compound	symmetry	theory	remark	result
antifluorite magnesium methanide	-	r2SCAN	-	high-frequency dielectric constant 7.76; ε_ion 7.38; index of refraction 2.78; birefringence 0.000; reflectance R (hν < Eg) 0.222; optical polarizability 6.59 Å³ per formula unit
LiGaGe-type lithium zinc antimonide	-	r2SCAN	-	high-frequency dielectric constant 14.4; ε_ion 11.7; index of refraction 3.80; birefringence 0.156; reflectance R (hν < Eg) 0.340; optical polarizability 11.8 Å³ per formula unit
Ba2SrRhO6	Fm-3m	r2SCAN and HSE06	has imaginary modes	high-frequency dielectric constant 5.38; index of refraction 2.32; birefringence 0.000; reflectance R (hν < Eg) 0.158; optical polarizability 22.1 Å³ per formula unit; highest polar LO phonon frequency 723 cm-1
EuMoO4	I41/a	HSE06	-	high-frequency dielectric constant 5.65; index of refraction 2.38; birefringence 0.117; reflectance R (hν < Eg) 0.166; optical polarizability 12.1 Å³ per formula unit
cuprous phosphate (Cu3PO4)	P-3m1	HSE06	-	high-frequency dielectric constant 3.94; index of refraction 1.98; birefringence 0.018; reflectance R (hν < Eg) 0.109; optical polarizability 10.7 Å³ per formula unit
Ca2ZnAs2	Cmc2_1	r2SCAN	-	high-frequency dielectric constant 9.19; ε_ion 7.31; index of refraction 3.03; birefringence 0.037; reflectance R (hν < Eg) 0.254; optical polarizability 20.7 Å³ per formula unit
Ba2SrSn2O7	I4/mmm	r2SCAN	-	high-frequency dielectric constant 3.96; ε_ion 20.1; index of refraction 1.99; birefringence 0.010; reflectance R (hν < Eg) 0.110; optical polarizability 21.5 Å³ per formula unit
C4H6FN3Zn	I-42d	r2SCAN and r2SCAN+rVV10	-	high-frequency dielectric constant 2.59; ε_ion 1.59; index of refraction 1.61; birefringence 0.012; reflectance R (hν < Eg) 0.055; optical polarizability 11.8 Å³ per formula unit